Task: estimate the GGA-PBEsol result for ScSnTe (P4/nmm) (+1% biaxial strain in the (001) plane, other dimensions held).
Answer: lowest ω_opt(Γ) (< 0 if imaginary) 41.02 cm-1

Q: What does GGA-PBEsol give for Hf4WCr (P4/mmm)?
A: The lowest ω_opt(Γ) (< 0 if imaginary) is 48.91 cm-1.

Task: estimate the MACE-MPA-0 (machine-learned potential) result for Hf2N2Te (Immm).
Answer: lowest ω_opt(Γ) (< 0 if imaginary) 28.59 cm-1

Q: What does r²SCAN give for Co2GeS4 (I-42m)?
A: The lowest ω_opt(Γ) (< 0 if imaginary) is 129.4 cm-1.

Q: What does GGA-PBEsol give for CdGa2Se2 (R-3m)?
A: The lowest ω_opt(Γ) (< 0 if imaginary) is 11.22 cm-1.

Task: estimate the GGA-PBEsol result for TaW2Mo5 (I4/mmm).
Answer: lowest ω_opt(Γ) (< 0 if imaginary) 133.4 cm-1, basal-plane ρe-ph at 300 K 4.434 μΩ·cm, c-axis ρe-ph at 300 K 4.402 μΩ·cm, λep 0.270 and 300 K electron mean free path 18.63 nm

Task: estimate the GGA-PBEsol result for ScTiAl4 (F-43m).
Answer: lowest ω_opt(Γ) (< 0 if imaginary) 137.2 cm-1

Task: estimate the SevenNet-0 (machine-learned potential) result for Y3RuAl3Si2 (P-62m).
Answer: lowest ω_opt(Γ) (< 0 if imaginary) 84.22 cm-1

Q: What does PET-OMat-S (machine-learned potential) give for CoNi5 (P-62m)?
A: The lowest ω_opt(Γ) (< 0 if imaginary) is 144.8 cm-1.

Q: What does r²SCAN give for Cu2ZnSiS4 (Pmn21) (-0.75% biaxial strain in the (001) plane)?
A: The lowest ω_opt(Γ) (< 0 if imaginary) is 65.90 cm-1, the average high-frequency dielectric constant is 6.722 and the static refractive index n(0) averaged over directions is 2.593.

Task: estimate the HSE06+D3(BJ) result for Al2Ge4O11 (P-1).
Answer: lowest ω_opt(Γ) (< 0 if imaginary) 66.18 cm-1

Task: estimate the MACE-MPA-0 (machine-learned potential) result for Mg4InGaAs2N8 (Pm).
Answer: lowest ω_opt(Γ) (< 0 if imaginary) 100.4 cm-1

Task: estimate the GGA-PBEsol result for Ti3NbAl4 (C2/m).
Answer: lowest ω_opt(Γ) (< 0 if imaginary) 142.1 cm-1, λep 0.433 and 300 K electron mean free path 5.230 nm

Q: What does HSE06 give for P2O2Se (I4/mmm)?
A: The lowest ω_opt(Γ) (< 0 if imaginary) is -472.2 cm-1.

Task: estimate the LDA result for scandium orthotantalate (I-4m2) (-2.25% [001] uniaxial strain).
Answer: lowest ω_opt(Γ) (< 0 if imaginary) 110.7 cm-1

Q: What does GGA-PBEsol give for Sr2STe (R-3m)?
A: The lowest ω_opt(Γ) (< 0 if imaginary) is 98.66 cm-1, the mean κ_lat (T = 300 K) is 3.855 W/m·K, the lattice thermal conductivity perpendicular to the c axis at 300 K is 3.565 W/m·K, the κL,c(300 K) is 4.435 W/m·K and the directionally averaged lattice thermal conductivity at 300 K without isotope scattering is 3.911 W/m·K.